Computed values

When CrAm2TaO6 (C2/m) is calculated with hybrid DFT (HSE06), the largest sphere-integrated Am moment magnitude is 6.19 μB and the largest sphere-integrated Cr moment magnitude is 2.37 μB.
When Rb4AgAuSb2 (C2/m) is calculated with r2SCAN+rVV10, the electron effective mass for density of states calculations is 0.46 m₀, the effective DOS N_c (T = 300 K) is 7.8e+18 cm⁻³, the energy separation to the next conduction band is 0.33 eV, the hole eff. mass is 2.9 m₀, the density of states effective mass of holes is 6.3 m₀ and the effective valence band density of states (300 K) is 4e+20 cm⁻³.
We ran DFT (r2SCAN) on La2V2N5 (C2/m) and found that its unscreened intraband plasma energy is 2.24 eV, its lowest of the three principal unscreened plasma energies is 1.26 eV, its first (lowest) plasmon energy is 12.66 eV, its interband transition threshold is 0.50 eV, its solar absorptance of an opaque sample is 69 % and its daylight transmittance of a 10 nm film is 55 %.
When ScFe4Ga (F-43m) is calculated with DFT (r2SCAN), the magnetization is 1.25 T and the electron spin polarisation at ε_F is -51 %.
We ran r2SCAN+U on Mg3FeO4 (P2_1/m) and found that its B/G is 1.67, its speed of longitudinal sound waves is 8.32 km s⁻¹, its transverse sound velocity is 4.80 km s⁻¹, its v_m is 5.33 km s⁻¹, its Debye temperature T_D is 748 K and its amorphous limit of the lattice thermal conductivity is 2.2 W/(m·K).
We ran hybrid DFT (HSE06) on SrNi3Pd4O12 (Im-3) and found that its calculated E_g (direct) is 0.73 eV.
As measured, Ca3Al2O6 (cubic, Pa-3) has a refractive index of 1.71 (clinker mineral). We ran hybrid DFT (HSE06) on C3A (Ca3Al2O6) (I4/mmm) and found that its high-frequency relative permittivity is 3.24, its refractive index is 1.80, its optical birefringence is 0.020, its R (below E_g) is 0.082 and its electronic contribution to the polarizability is 12.9 Å³ per formula unit.
When NbWMoSi6 (Fmm2) is calculated with r2SCAN+SOC, the calculated E_gap is 0.00 eV.
We ran r2SCAN with HSE06's shift on amorphous Ta55Zr31Ti14 oxide (remark: a learned potential made the glass) and found that its calculated Tauc gap energy E_T is 4.556 eV and its RI at 633 nm is 2.130.
When NbNi2Pt6 (C2/m) is calculated with DFT (r2SCAN), the single-crystal elastic constant C46 is 0.9 GPa.
When Ba4HfIr3O12 (R-3m) is calculated with DFT (r2SCAN), the net spin moment is 0.04 Bohr magnetons per atom.
When TiNb6Mo (Cmmm) is calculated with DFT (r2SCAN), the shortest Nb–Mo distance is 2.79 Å, the first-neighbor distance r(Nb–Nb) is 2.83 Å and the shortest Ti–Nb distance is 2.84 Å.